formula & symmetry & method & cell volume V (16 atoms) [Å³] \\
\hline
MnAu2GeS4 & I-4 & r²SCAN & 346.1 \\